Computed values

r²SCAN with HSE06's shift gives amorphous Al78Hf11Ti11 oxide (remark: a learned potential made the glass) a calculated optical band gap E_g from the Tauc plot of 4.502 eV and a n (λ = 633 nm) of 1.829.